Computed values

MoWSb3 (space group Cm), at 4 GPa by r²SCAN → lattice constant a 14.44 Å, lattice constant b 3.371 Å, lattice constant c 10.38 Å, density 10.38 g/cm³, mean distance to the nearest neighbour 2.705 Å, shortest distance from W to its first shell of neighbours 2.680 Å
Ni2Sc3Zn (space group P4/mmm, No. 123) by r²SCAN → wavelength (dip in reflectance) 580 nm, reflectance (dip in reflectance) 33 %
LaPd5Sn2 (space group Immm, No. 71) by r²SCAN → volume 19.7 Å³/atom
Co4S3Sn6Te3 (11-20) surface (space group R3, No. 146), no spin by r²SCAN (remark: may be polar) → surface energy 0.86 J/m2